When p-type conduction in In4CuAg3Te8 (P-4) is calculated with r2SCAN with spin–orbit coupling (remark: The undoped crystal's own electrons and holes change the coefficient by 10 μV/K or more up to 10¹⁸ per cm³ at 600 K and up to 10¹⁹ at 900 K, and the second set's often at heavier doping and lower temperature too. Those values, of which some even have their sign reversed, hang on the gap, and on giving electrons and holes the same relaxation time. r2SCAN usually makes a gap too narrow. HSE06 gives these bands a gap of 0.77 eV), the Seebeck coefficient (1e+18 cm⁻³ doping, 600 K) is 256 uV/K, the Seebeck coefficient (1e+19 cm⁻³ doping, 600 K) is 350 uV/K, the Seebeck coefficient (1e+20 cm⁻³ doping, 600 K) is 171 uV/K and the Seebeck coefficient (1e+21 cm⁻³ doping, 600 K) is 59 uV/K. We ran HSE06+D3(BJ) on substitutional selenium on the bromine site (site 1 of 3) in ZrIBr2 (Amm2) (site fraction 1/16) and found that its calculated largest spacing between adjacent energy levels near the Fermi level is 0.482 eV and its calculated highest occupied to lowest unoccupied eigenvalue gap is 0.000 eV. When CuPd2V (P4/mmm) is calculated with vdW-DF-C09, the mean density of states in a window of roughly ±0.2 eV centred on EF is 0.838 states/eV per atom and the ⟨vF⟩ is 3.627 10⁵ m/s. When β-ZnP2O6 is calculated with r²SCAN, the me* is 0.52 mₑ. We ran r²SCAN on ordered Hf0.75Zr0.25O2 (I-42m) and found that its bulk modulus −V(∂P/∂V) is 191 GPa. We ran HSE on substitutional nitrogen on the oxygen site complexed with an oxygen vacancy in rutile GeO2 (remark: N_O–v_O(+4) may not be converged; shallow levels aren't counted) and found that its max. stable charge state is 4 e. We ran r2SCAN with HSE06 band edges on substitutional lithium on the magnesium site in Pt3Mg2O8 (C2/m) (assuming phase equilibrium with the bulk decomposition products) (remark: further charges may be stable) and found that its defect formation energy of the 0 charge state for EF at the valence band edge is 1.00 eV and its defect formation energy of the -1 charge state for EF at the valence band edge is 1.62 eV. When Y3Pd2AgIn3 (P-62m) is calculated with r²SCAN, the bulk resistivity at room temperature is 36 μΩ-cm. We ran r²SCAN on a Sc3Ge7(010) slab (Cmmm) (top layer a half layer of Ge, then Sc) and found that its work function is 4.8 eV. We ran r2SCAN with hybrid band edges on the a-P0.7La0.3O2.2/4H-SiC interface (remark: a learned potential made the glass) and found that its valence band step from P0.7La0.3O2.2 to 4H-SiC is 2.033 eV. When KHgHF6 (P-1) is calculated with r²SCAN, the energy above hull (E_hull) is 0.0 meV per atom, the cohesive energy per atom is 2.68 eV atom⁻¹, the crystallographic density Dx is 4.56 g/cm^3 and the DFT+SOC formation energy is -1.707 eV atom⁻¹. When NdTeCl (P4/nmm) is calculated with r2SCAN with spin–orbit coupling (remark: The undoped crystal's own electrons and holes change the coefficient by 10 μV/K or more up to 10¹⁸ per cm³ at 600 K and up to 10¹⁹ at 900 K, and the second set's often at heavier doping and lower temperature too. Those values hang on the gap, and on giving electrons and holes the same relaxation time. r2SCAN usually makes a gap too narrow. In the DFT code and without spin-orbit coupling, HSE06 gives these bands a gap of 1.00 eV), the intrinsic σ/τ at 300 K is 0.00027 ×10¹⁸ per Ω m s, the intrinsic σ/τ at 600 K is 0.050 ×10¹⁸ per Ω m s and the intrinsic σ/τ at 900 K is 0.36 ×10¹⁸ per Ω m s. We ran r2SCAN+U on TiCaF5 (C2/c) (remark: the magnetic order is undecided) and found that its maximum local magnetic moment is 0.70 μ_B, its μ_0M_s is 0.11 T and its energy advantage of parallel spin alignment over the best alternative arrangement is 0.0 meV per magnetic atom. We ran r2SCAN+rVV10 on the (100) surface of Y6Ge2Te3S (C2/m) (ending in Y over GeTe) and found that its work function is 3.4 eV. When substitutional silicon on the carbon site in B4C (Cm) (Wyckoff 2a (0.2, 0, 0.99), at the chemical potential limit that most favors the defect) is calculated with r2SCAN with HSE06 band edges, the formation energy (EF = Eg/2) is 0.97 eV. When Ag2In (Cmcm) is calculated with r²SCAN, the Drude plasma frequency is 7.86 eV, the √⟨v_F²⟩ is 12.9 ×10⁵ m/s, the bulk resistivity × electron mean free path is 10.5 ×10⁻¹⁶ Ω m², the minimum plasma energy ħω_p is 7.52 eV, the maximum Drude plasma frequency is 8.46 eV and the ρλ along the most favorable axis is 9.36 ×10⁻¹⁶ Ω m². We ran GGA-PBEsol on TiHf2GeO8 (Cmmm) (remark: without LO-TO splitting) and found that its highest optical phonon frequency at Γ is 799 cm^-1. When Zn2ZrAl (Amm2) is calculated with BEEF-vdW, the formation energy per atom is -0.2 eV atom⁻¹. When Ni2ScGe2 (I4/mmm) is calculated with r²SCAN, the V/N is 15 Å3/atom. When LiAt (P63/mmc) is calculated with the relaxation of a second structure type (r2SCAN+rVV10), the DFT bandgap shift ΔEg on going to the rocksalt phase is 0.01 eV and the volume difference of the rock-salt polymorph relative to the original structure is 0.50 %. We ran r2SCAN+rVV10 on C4H2O3 (P212121) and found that its energy above hull (E_hull) is 284 meV per atom, its cohesive energy per atom is 5.43 eV atom⁻¹ and its crystallographic density Dx is 1.67 g/cm^3. We ran r2SCAN+U on BaCo2SbF8 (P-1) and found that its μ_0M_s is 0.31 T and its DOS spin polarization at EF is -100 %. We ran r²SCAN on CuSrSi (P-6m2) and found that its R at λ = 450 nm is 59 %, its R at λ = 550 nm is 68 %, its R at λ = 633 nm is 67 % and its R at λ = 650 nm is 66 %. We ran r2SCAN+rVV10 on FeS (Cmme) (temp. 300 K) and found that its median vg (heat carriers, highest-κ direction) is 2.9 km/s and its median heat-carrier lifetime in the most thermally conductive direction is 20 ps.